With r²SCAN, we obtain for Tl3AsO4 (P63) a F_vib including zero-point energy at 50 K of 46 meV/atom, a F_vib including zero-point energy at 100 K of 40 meV/atom, a F_vib including zero-point energy at 200 K of 16 meV/atom, a F_vib including zero-point energy at 298 K of -17 meV/atom, a F_vib including zero-point energy at 600 K of -157 meV/atom and a F_vib including zero-point energy at 1000 K of -400 meV/atom. Calculations on In2As (P-3m1) with r2SCAN+rVV10 yield a DOS-weighted average of E − E_F over occupied As 4p states of -2.99 eV. With PBE0, we obtain for a S dopant on an O site neighboring a W dopant on a Hf site in monoclinic HfO2 (remark: S_O–W_Hf(+8) may not be converged; S_O–W_Hf(+6) may not be converged; the host may rearrange around S_O–W_Hf(+6); the host may rearrange around S_O–W_Hf(+8); a level of S_O–W_Hf may be missing) a transition level (8+/6+) above E_v of 1.04 eV. With HSE06 + SOC, we obtain for the junction between AlGaSb (56.25% Al) and AlSb, (001) orientation, at the in-plane lattice constant of GaSb a conduction band discontinuity ΔE_c (positive if higher in AlSb) of 0.023 eV, a valence band discontinuity ΔE_v (positive if higher in Al0.5625Ga0.4375Sb) of 0.201 eV, a calculated band gap E_g of Al0.5625Ga0.4375Sb of 1.232 eV and a calculated band gap E_g of AlSb of 1.456 eV. Calculations on BaLaCdTaO6 (Cm) with r2SCAN shifted to the HSE06 gap yield a direct optical absorption onset E_onset at 1 μm⁻¹ of 5.37 eV, a calculated onset energy in excess of the band gap E_g of 0.09 eV, a direct optical absorption onset E_onset at 10 μm⁻¹ of 5.87 eV, an α at 589 nm (direct transitions only) of 0.00 per μm and an ideal solar cell efficiency for a 0.5 μm thick absorber with direct absorption only of 0.0 %. With r²SCAN, we obtain for Sr4Pd3Au (Pmm2) a palladium 4d occupation number per atom of 9.7, a DOS-weighted average of E − E_F over occupied Pd 4d states of -2.55 eV, a gold 5d occupation number per atom of 9.8 and a DOS-weighted average of E − E_F over occupied Au 5d states of -4.89 eV. With GGA-PBEsol, we obtain for Rb4SeTe (R-3m) (under biaxial strain of -1.2% in the (11-20) plane) a lowest q = 0 optical phonon frequency ν_opt (minus sign if imaginary) of 34.85 cm⁻¹, an ε_∞ (isotropic average) of 3.487 and an orientationally averaged refractive index in the long-wavelength limit of 1.867. With BLYP+D3(BJ), we obtain for MgGa2Te4 (Aem2) (remark: doubtful: it includes the strain energy of another functional's geometry) a formation energy from the elements of -0.46 eV/atom. With r²SCAN, we obtain for the 99Ru Mössbauer spectrum of CaBiRuO6 (P-31c) an isomer shift (IS) at the Ru site relative to Ru metal of 0.13 mm/s, a nuclear quadrupole coupling constant of ruthenium of 0.06 mm/s, a V_zz at the Ru nucleus of 0.79 ×10²¹ V/m² and an EFG asymmetry (Ru) of 0.27. Calculations on K3Tl2AcO6 (C2/m) with r²SCAN yield an n-type DOS effective mass of 0.37 m_0, an effective DOS N_c (T = 300 K) of 5.6e+18 cm⁻³, a splitting between the lowest and second-lowest conduction bands of 1.73 eV, a hole effective mass of 3.8 m_0, a density of states effective mass of holes of 6.3 m_0 and an effective DOS N_v (T = 300 K) of 4e+20 cm⁻³. Calculations on n-type conduction in Ba3SiS5 (Pnma) with r2SCAN + SOC yield a peak thermoelectric power factor per relaxation time at 300 K of 10 ×10¹⁰ W/(m K² s), a peak thermoelectric power factor per relaxation time at 600 K of 19 ×10¹⁰ W/(m K² s) and a peak thermoelectric power factor per relaxation time at 900 K of 23 ×10¹⁰ W/(m K² s). Calculations on SrAu5 (P6/mmm) (constrained to the SrPt5 lattice) with r²SCAN yield an average nearest-neighbor distance of 2.764 Å and an average distance from the Au site to its first coordination shell of 2.700 Å. Calculations on CoMnSc2O6 (P31m) with r2SCAN+U, by a search for non-collinear orders yield a net magnetic moment (non-collinear calculation) of 0.00 μB per formula unit. Calculations on holes in NaYGeO4 (Pnma) with HSE06 + SOC yield a thermopower at 900 K for a doping level of 1e+18 cm⁻³ of 800 μV K⁻¹, a thermopower at 900 K for a doping level of 1e+19 cm⁻³ of 601 μV K⁻¹, a thermopower at 900 K for a doping level of 1e+20 cm⁻³ of 403 μV K⁻¹ and a thermopower at 900 K for a doping level of 1e+21 cm⁻³ of 206 μV K⁻¹. Calculations on Ti2Al4C5 (R-3m) with r²SCAN yield a bulk modulus K of 200 GPa. With HSE, we obtain for a Cl dopant on an O site in tetragonal SrSnO3 (site at 0 0 0.25, multiplicity 4, Wyckoff letter a) a donor level (+/0) above E_v of 3.47 eV and a donor level (+/0) below E_c of 0.01 eV. Calculations on C12H12CdCl2N4 (P-1) with r2SCAN+rVV10 yield an n-type DOS effective mass of 3.4 m_0, an effective DOS N_c (T = 300 K) of 1.6e+20 cm⁻³, a splitting between the lowest and second-lowest conduction bands of 0.36 eV, a hole effective mass of 6.3 m_0, a density of states effective mass of holes of 8.0 m_0 and an effective DOS N_v (T = 300 K) of 5.7e+20 cm⁻³. Calculations on Zn4MnSe4Te (I-4) (constrained to the Cd4MnSe4Te lattice) with GGA-PBEsol yield a Hill-averaged shear modulus G_H of 20.99 GPa, an isotropic Young's modulus in the Voigt–Reuss–Hill (VRH) scheme of 48.90 GPa, a stiffness matrix element C11 of 49.12 GPa, a stiffness matrix element C12 of 10.34 GPa, a stiffness matrix element C13 of 13.52 GPa and a stiffness matrix element C33 of 45.72 GPa. Calculations on a (110)-oriented C15 NaAu2 surface (Au termination above NaAu and, on the other side, NaAu termination above Au) with r²SCAN yield an average surface energy of 0.86 J m-2 and a mean surface stress (f_xx + f_yy)/2 (tension positive) of 0.5 N/m. With r²SCAN, we obtain for FeNb4Se8 (P63/mmc) a Fe 3d contribution to N(E_F) in states per eV per Fe atom of 0.80, a Nb 4d contribution to N(E_F) in states per eV per Nb atom of 0.80 and a Se 4p contribution to N(E_F) in states per eV per Se atom of 0.13. With r²SCAN, we obtain for Na2Ti3O7 (P21/m) (calculated at 300 K) a lattice thermal conductivity along the a axis within a single 100 nm grain of 1.2 W/mK, a κ_L along b in a single 100 nm grain of 2.6 W/mK and a c-axis κ_ph within one 100 nm crystallite of 1.8 W/mK. Calculations on LaRhAuAl2 (P4/nmm) with r²SCAN yield a 400–700 nm absorption cross section per volume of a sphere in water in the small-particle limit of 20 μm²/μm³ and a 700–1350 nm absorption cross section per volume of a sphere in water in the small-particle limit of 5.3 μm²/μm³. Calculations on a F dopant on a S site in Na2Ba2UO2S4 (P-1) (Wyckoff site 2i, x = 0.32, y = 0.66, z = 0.82) with HSE yield a donor level (+/0) above E_v of 1.20 eV and a donor level (+/0) below E_c of 1.36 eV. Calculations on Ca3MgAl (Cmcm) with r²SCAN yield a volume per atom of 30.9 Å³/atom.